Computed values

With a learned potential, on a structure that the potential relaxed and DFT didn't, we obtain for La4Ga2P (I-42d) a volume of the MLFF-optimized structure without DFT optimization of 28.03 A^3/atom, an energy of formation ΔE_f from a machine-learned interatomic potential at the geometry optimized with that potential rather than DFT of -0.812 eV atom⁻¹ and a MLIP energy above competing phases (MLIP-relaxed structure, no DFT relaxation) of 71 meV/atom.
With a learned potential, on a structure that the potential relaxed and DFT didn't, we obtain for Cu12Al4Si3 (I-43d) a volume of the MLFF-optimized structure without DFT optimization of 12.53 A^3/atom, an energy of formation ΔE_f from a machine-learned interatomic potential at the geometry optimized with that potential rather than DFT of -0.044 eV atom⁻¹ and a MLIP energy above competing phases (MLIP-relaxed structure, no DFT relaxation) of 111 meV/atom.
Calculations on Sr₃TaF₁₁ (P2₁/c, monoclinic) with a learned potential, on a structure that the potential relaxed and DFT didn't yield a volume of the MLFF-optimized structure without DFT optimization of 13.91 A^3/atom, an energy of formation ΔE_f from a machine-learned interatomic potential at the geometry optimized with that potential rather than DFT of -3.927 eV atom⁻¹ and a MLIP energy above competing phases (MLIP-relaxed structure, no DFT relaxation) of 27 meV/atom.